Q: What does r²SCAN + spin-orbit coupling give for n-type conduction in Li3LaBi2 (#164) (remark: The undoped crystal's own electrons and holes change the coefficient by 10 μV/K or more up to 10¹⁹ per cm³ at 300 K, up to 10²⁰ at 600 K and up to 10²⁰ at 900 K, and the second set's often at heavier doping and lower temperature too. Those values hang on the overlap, and on giving electrons and holes the same relaxation time. r2SCAN can close a real gap. HSE06 gives these bands no gap)?
A: The peak τ-scaled power factor σS²/τ at 300 K is 11 ×10¹⁰ W/(m K² s), the peak τ-scaled power factor σS²/τ at 600 K is 35 ×10¹⁰ W/(m K² s) and the peak τ-scaled power factor σS²/τ at 900 K is 61 ×10¹⁰ W/(m K² s).

Task: estimate the r²SCAN + spin-orbit coupling result for holes in alpha-LiAlO2 (R-3m).
Answer: peak τ-scaled power factor σS²/τ at 300 K 28 ×10¹⁰ W/(m K² s), peak τ-scaled power factor σS²/τ at 600 K 59 ×10¹⁰ W/(m K² s) and peak τ-scaled power factor σS²/τ at 900 K 85 ×10¹⁰ W/(m K² s)

Task: estimate the HSE06 + spin-orbit coupling result for n-type conduction in In2TiO5 (#62).
Answer: peak τ-scaled power factor σS²/τ at 300 K 2.3 ×10¹⁰ W/(m K² s), peak τ-scaled power factor σS²/τ at 600 K 6.6 ×10¹⁰ W/(m K² s) and peak τ-scaled power factor σS²/τ at 900 K 12 ×10¹⁰ W/(m K² s)

Q: What does r²SCAN + spin-orbit coupling give for holes in Ba2ZrTiS6 (#166) (remark: The undoped crystal's own electrons and holes change the coefficient by 10 μV/K or more up to 10¹⁸ per cm³ at 300 K, up to 10¹⁹ at 600 K and up to 10²⁰ at 900 K, and the second set's often at heavier doping and lower temperature too. Those values, of which some even have their sign reversed, hang on the gap, and on giving electrons and holes the same relaxation time. r2SCAN usually makes a gap too narrow. HSE06 gives these bands a gap of 0.64 eV)?
A: The peak τ-scaled power factor σS²/τ at 300 K is 13 ×10¹⁰ W/(m K² s), the peak τ-scaled power factor σS²/τ at 600 K is 30 ×10¹⁰ W/(m K² s) and the peak τ-scaled power factor σS²/τ at 900 K is 44 ×10¹⁰ W/(m K² s).

Q: What does r²SCAN + spin-orbit coupling give for holes in Cd3O2S (Cc) (remark: The undoped crystal's own electrons and holes change the coefficient by 10 μV/K or more up to 10¹⁹ per cm³ at 600 K and up to 10²⁰ at 900 K, and the second set's often at heavier doping and lower temperature too. Those values, of which some even have their sign reversed, hang on the gap, and on giving electrons and holes the same relaxation time. r2SCAN usually makes a gap too narrow. HSE06 gives these bands a gap of 1.14 eV)?
A: The peak τ-scaled power factor σS²/τ at 300 K is 12 ×10¹⁰ W/(m K² s), the peak τ-scaled power factor σS²/τ at 600 K is 32 ×10¹⁰ W/(m K² s) and the peak τ-scaled power factor σS²/τ at 900 K is 44 ×10¹⁰ W/(m K² s).

Q: What does r²SCAN + spin-orbit coupling give for n-type conduction in post-perovskite CaSnO3?
A: The peak τ-scaled power factor σS²/τ at 300 K is 2.5 ×10¹⁰ W/(m K² s), the peak τ-scaled power factor σS²/τ at 600 K is 6.8 ×10¹⁰ W/(m K² s) and the peak τ-scaled power factor σS²/τ at 900 K is 12 ×10¹⁰ W/(m K² s).

Task: estimate the r²SCAN + spin-orbit coupling result for holes in MgH4C4O6 (#15) (remark: The holes are so heavy that they may hop rather than move in bands, which the calculation assumes).
Answer: peak τ-scaled power factor σS²/τ at 300 K 8.0 ×10¹⁰ W/(m K² s)

Task: estimate the r²SCAN + spin-orbit coupling result for n-type conduction in Ca2SnS4 (#62).
Answer: peak τ-scaled power factor σS²/τ at 300 K 10 ×10¹⁰ W/(m K² s), peak τ-scaled power factor σS²/τ at 600 K 18 ×10¹⁰ W/(m K² s) and peak τ-scaled power factor σS²/τ at 900 K 21 ×10¹⁰ W/(m K² s)

Q: What does r²SCAN + spin-orbit coupling give for holes in beta-SrCN2 (R-3m)?
A: The peak τ-scaled power factor σS²/τ at 300 K is 13 ×10¹⁰ W/(m K² s), the peak τ-scaled power factor σS²/τ at 600 K is 44 ×10¹⁰ W/(m K² s) and the peak τ-scaled power factor σS²/τ at 900 K is 68 ×10¹⁰ W/(m K² s).

Task: estimate the HSE06 + spin-orbit coupling result for holes in GeSiS3 (#14).
Answer: peak τ-scaled power factor σS²/τ at 300 K 13 ×10¹⁰ W/(m K² s), peak τ-scaled power factor σS²/τ at 600 K 26 ×10¹⁰ W/(m K² s) and peak τ-scaled power factor σS²/τ at 900 K 31 ×10¹⁰ W/(m K² s)

Q: What does HSE06 + spin-orbit coupling give for holes in BaCuScSe3 (#63)?
A: The (S²σ/τ)_max at T = 300 K subject to abs(S) ≥ 100 μV/K is 3.1 ×10¹⁰ W/(m K² s).

Task: estimate the HSE06 + spin-orbit coupling result for n-type conduction in Sr6CaHf(BO3)6 (#148).
Answer: peak τ-scaled power factor σS²/τ at 300 K 2.8 ×10¹⁰ W/(m K² s), peak τ-scaled power factor σS²/τ at 600 K 6.2 ×10¹⁰ W/(m K² s) and peak τ-scaled power factor σS²/τ at 900 K 7.9 ×10¹⁰ W/(m K² s)

Q: What does r²SCAN + spin-orbit coupling give for n-type conduction in ZnSc2O4 (#227)?
A: The peak τ-scaled power factor σS²/τ at 300 K is 2.8 ×10¹⁰ W/(m K² s), the peak τ-scaled power factor σS²/τ at 600 K is 7.6 ×10¹⁰ W/(m K² s) and the peak τ-scaled power factor σS²/τ at 900 K is 16 ×10¹⁰ W/(m K² s).

Task: estimate the r²SCAN + spin-orbit coupling result for n-type conduction in C4H14F5InN2 (#72).
Answer: peak τ-scaled power factor σS²/τ at 300 K 6.8 ×10¹⁰ W/(m K² s), peak τ-scaled power factor σS²/τ at 600 K 16 ×10¹⁰ W/(m K² s) and peak τ-scaled power factor σS²/τ at 900 K 24 ×10¹⁰ W/(m K² s)

Q: What does HSE06 + spin-orbit coupling give for n-type conduction in BaAg2GeSe3S (#1)?
A: The peak τ-scaled power factor σS²/τ at 300 K is 5.3 ×10¹⁰ W/(m K² s), the peak τ-scaled power factor σS²/τ at 600 K is 15 ×10¹⁰ W/(m K² s) and the peak τ-scaled power factor σS²/τ at 900 K is 25 ×10¹⁰ W/(m K² s).

Q: What does r²SCAN + spin-orbit coupling give for holes in ZnIn2SeS3 (#10)?
A: The peak τ-scaled power factor σS²/τ at 300 K is 7.0 ×10¹⁰ W/(m K² s), the peak τ-scaled power factor σS²/τ at 600 K is 19 ×10¹⁰ W/(m K² s) and the peak τ-scaled power factor σS²/τ at 900 K is 30 ×10¹⁰ W/(m K² s).